DFT results

CuNbN2 (space group R-3m); r²SCAN; conventional cell volume (hexagonal axes, Z = 3) 148.7 Å³; volume per atom 12.39 Å³
Si3W7 (space group P4/nmm, No. 129); r²SCAN; conventional cell volume 295.6 Å³; number of atoms in the cell 20; volume per atom 14.78 Å³
F6PbRe (space group R-3m, No. 166); TM; conventional cell volume (hexagonal axes, 24 atoms) 327.9 Å³; volume per atom 13.66 Å³
Y2MnCo3 (space group R-3m); N12; conventional cell volume (hexagonal axes) 267.6 Å³; number of formula units Z 3